Compound  Symmetry  System  Functional  Remark  Result
C4H6LiN3O6  P-1, no. 2  -  r2SCAN+rVV10  -  electron effective mass m_n* (density of states) 4.2 m0; N_c at 300 K 2.2e+20 cm⁻³; energy separation to the next conduction band 0.54 eV; m_h* 7.7 m0; effective hole mass for density of states calculations 14 m0; valence-band effective DOS at 300 K 1.3e+21 cm⁻³
Y4C3Br4  P-1, no. 2  -  r2SCAN+D4  -  crystallographic density D_x 4.60 g cm⁻³; electronic DOS g(E_F) 0.14 per eV per atom
CoCr2Se4  C2/m  -1.5% biaxial strain in the (001) plane  HSE06  -  density of states within about 0.2 eV of the Fermi energy 0.193 states/eV per atom; spin polarization near E_F 94.04 %; maximum local spin moment 3.112 Bohr magnetons
Mg2AuIn intermetallic  P4/mmm, no. 123  In-site Pb (Pb_In), 1-in-8 replacement  r2SCAN+SOC  -  density of states within about 0.4 eV of the Fermi energy 0.329 states/eV per atom
Ta9NbO25  I-4  -  r2SCAN shifted to the HSE06 gap  -  lowest photon energy with direct absorption coefficient α_dir ≥ 1 μm⁻¹ 4.75 eV; calculated absorption threshold measured from the band-gap energy 0.36 eV; lowest photon energy with direct absorption coefficient α_dir ≥ 10 μm⁻¹ 5.06 eV; α_dir(589 nm) 0.00 per μm; theoretical maximum power conversion efficiency of a 0.5 μm thick solar cell from direct absorption 0.0 %
HfNb7Si8O32  I-42m, no. 121  -  r2SCAN  -  shear modulus μ 92 GPa; Young's modulus 241 GPa
KRbLaYTe4  P2/m  -1.6% biaxial strain in the (001) plane  r2SCAN  -  E_strain 3.585 meV/atom; average in-plane stress (σ_xx + σ_yy)/2 (tensile > 0) -0.943 GPa
IrZnCuGa intermetallic  F-43m, no. 216  -  PET-OMAD-S (machine-learned potential)  -  E_form -0.14 eV per atom
calcium bismuth fluoride Ca5Bi3F  I4/mcm, no. 140  Bi-site vacancy (V_Bi), Wyckoff site 8h, x = 0.34, y = 0.84, z = 0, growth conditions giving the lowest defect formation energy  r2SCAN+rVV10 with HSE06 band edges  further charges may be stable  E_f(q = +3, E_F = E_VBM) 1.24 eV; E_f(q = +2, E_F = E_VBM) 0.71 eV; E_f(q = +1, E_F = E_VBM) 0.76 eV; E_f(q = 0, E_F = E_VBM) 1.18 eV
Ag4Ni3Sb2O10  C2/m, no. 12  -  r2SCAN+U  -  shear modulus μ 32.5 GPa; Young's modulus 89.7 GPa; transverse contraction ratio 0.38; crystallographic density D_x 6.62 g cm⁻³; bulk modulus −V(∂P/∂V) 122 GPa; universal anisotropy index A^U 13
LaCo2GeP  I4mm, no. 107  -  MACE-MPA-0 (machine-learned potential)  -  softest optical mode frequency at q = 0 (negative if unstable) 121.1 cm⁻¹
MnPt3Cu intermetallic  Cmcm, no. 63  -  r2SCAN  -  average partial charge on manganese by Bader partitioning 1.06 e; average partial charge on platinum by Bader partitioning -0.46 e; average partial charge on copper by Bader partitioning 0.31 e
MgMnO3 ilmenite  -  -  r2SCAN+U and HSE06  -  max. polar LO freq. 746 cm⁻¹
Ca4PBr5  C2/m, no. 12  -  r2SCAN+rVV10  -  electron band mass 0.56 m0
GdFeO3-type TbVO3  -  -  r2SCAN+U  -  √⟨u²⟩ per Cartesian component for Tb at 0 K 0.031 Å; √⟨u²⟩ per Cartesian component for V at 0 K 0.036 Å; √⟨u²⟩ per Cartesian component for O at 0 K 0.053 Å
strontium copper zirconium oxide SrCu3Zr4O12  Im-3, no. 204  -  r2SCAN+U  -  shortest Cu–O distance 1.99 Å; shortest Zr–O distance 2.10 Å; shortest Sr–O distance 2.75 Å
Si0.67Al0.33O0.485N0.9 glass  -  -  r2SCAN+rVV10  a learned potential made the glass  isochoric specific heat capacity from harmonic phonons at 100 K 0.188 J g⁻¹ K⁻¹; isochoric specific heat capacity from harmonic phonons at 150 K 0.346 J g⁻¹ K⁻¹; isochoric specific heat capacity from harmonic phonons at 200 K 0.491 J g⁻¹ K⁻¹; isochoric specific heat capacity from harmonic phonons at 250 K 0.615 J g⁻¹ K⁻¹; isochoric specific heat capacity from harmonic phonons at 300 K 0.720 J g⁻¹ K⁻¹; isochoric specific heat capacity from harmonic phonons at 400 K 0.873 J g⁻¹ K⁻¹
bromellite (BeO)  -  Li-B pair (Li_Be–B_Be)  HSE06  B_Be–Li_Be(-6) can rearrange into a lower defect; some electrons of B_Be–Li_Be(-6) may be the host's own; B_Be–Li_Be(-6) may not be converged  defect magnetic moment μ in the q = -6 state 0 Bohr magnetons
Co3Ni3Cu intermetallic  R-3m, no. 166  -  r2SCAN  the magnetic order is undecided  net magnetization 0.00 Bohr magnetons per atom
ordered PtRuGe0.5Si1.5  Pm, no. 6  -  MACE-MPA-0 (machine-learned potential)  -  shear modulus (VRH average) 67.32 GPa; modulus of elasticity (Hill average) 179.2 GPa; Poisson's ratio (Voigt–Reuss–Hill average) 0.331; longitudinal sound velocity v_l (polycrystalline) 5.052 km s⁻¹; isotropic aggregate V_S 2.541 km s⁻¹; elastic-constant Debye temperature T_D 344.7 K
silver phosphide Ag2P3  C2/m, no. 12  P-site Se (Se_P), Wyckoff position 8j (0.17, 0.38, 0.68), chemical potential limit giving the lowest defect formation energy  r2SCAN with HSE06 band edges  -  E_f(q = +1, E_F = E_VBM) 0.51 eV; E_f(q = 0, E_F = E_VBM) 1.31 eV; E_f(q = -1, E_F = E_VBM) 2.29 eV
Lu2Te3  Fddd  -  r2SCAN+rVV10  -  bulk modulus divided by modulus of rigidity 1.43; longitudinal acoustic velocity 3.16 km s⁻¹; v_t 1.90 km s⁻¹; mean acoustic wave velocity 2.10 km s⁻¹; Debye characteristic temperature 196 K; κ_L,min 0.38 W/(m K)
Li6AtBr5  C2/m, no. 12  -  r2SCAN  -  average partial charge on lithium by Bader partitioning 0.91 e; average partial charge on astatine by Bader partitioning -0.85 e; average partial charge on bromine by Bader partitioning -0.93 e
scandium ruthenium tin carbide Sc2RuSnC  P4/mmm, no. 123  -  r2SCAN  -  ε_2 at 0.5 eV excluding the intraband (Drude) term 37; ε_2 at 0.75 eV excluding the intraband (Drude) term 26; ε_2 at 1 eV excluding the intraband (Drude) term 22; ε_2 at 1.25 eV excluding the intraband (Drude) term 20; ε_2 at 1.5 eV excluding the intraband (Drude) term 18; ε_2 at 2 eV excluding the intraband (Drude) term 13